Calculated properties

r²SCAN gives Sc7W12ReO48 (P1) (remark: the magnetic order is undecided) a magnetic moment of 2.00 μB/formula unit.
GGA-PBEsol gives FeCo3Pt3 (R3m) (remark: another spin order may be lower) a magnetic moment of 8.84 μB/formula unit.
r²SCAN predicts that Ca2RhCuH6 (Fm-3m) has a magnetic moment of 0.00 μB/formula unit.
B3LYP gives 9R-barium ruthenate (R-3m) a magnetic moment of 0.67 μB/formula unit.
r2SCAN+rVV10 predicts that strontium metatantalate (SrTa2O6) (Pm-3) has a magnetic moment of 0.00 μB/formula unit.
DFT-LDA predicts that Hf2FeIr3 (Cmmm) (remark: another spin order may be lower) has a magnetic moment of 1.80 μB/formula unit.
r²SCAN gives Ag3Co3MnO8 (R-3m) (remark: another spin order may be lower) a magnetic moment of 3.0 μB/formula unit.
r2SCAN+U predicts that Lu2MnTiO6 (P21/c) has a magnetic moment of 0.00 μB/formula unit.
r²SCAN gives AgInI4 (I-4) a magnetic moment of 0.00 μB/formula unit.
r²SCAN gives RbReO2Cl4 (P1) a magnetic moment of 0.00 μB/formula unit.
r²SCAN gives chromium difluoride (CrF2) (P-1) a magnetic moment of 0.00 μB/formula unit.
HSE gives Be2SiO4 (R-3) a magnetic moment of 0.00 μB/formula unit.
r²SCAN predicts that ScVO3 (R3c) (remark: another spin order may be lower) has a magnetic moment of 2.0 μB/formula unit.
GGA-PBE predicts that KIrTe2 (R-3m) has a magnetic moment of 0.00 μB/formula unit.
r2SCAN+U gives CaNi4O8 (P21/m) a magnetic moment of 0.00 μB/formula unit.
PBE+U gives LiNiVF7 (C2) (remark: the magnetic order is undecided) a magnetic moment of 1.0 μB/formula unit.
PBEsol+SOC gives quaternary Heusler VFeCoSi a magnetic moment of 1.93 μB/formula unit.
r2SCAN+rVV10 predicts that Li2CaSnS4 (I-42m) has a magnetic moment of 0.00 μB/formula unit.
PBE+rVV10L gives Mn2FeNi (P4/mmm) a magnetic moment of 7.58 μB/formula unit.
vdW-DF3-opt2 predicts that alpha-gallium oxyhydroxide (Pnma) has a magnetic moment of 0.00 μB/formula unit.
r2SCAN+rVV10 predicts that alpha-tantalum hemicarbide has a magnetic moment of 0.00 μB/formula unit.
r2SCAN+D4 gives Cu3I2Cl (Imm2) a magnetic moment of 0.00 μB/formula unit.
r²SCAN gives CeAuSb2 (P4/nmm) a magnetic moment of 0.85 μB/formula unit.
PBEsol+SOC predicts that Ti3Al2 (R-3m) has a magnetic moment of 1.13 μB/formula unit.